Ti2Al (Cmcm); PET-OMat-S (machine-learned potential); unit cell volume (Z = 4): 198.8 Å³; volume per atom: 16.57 Å³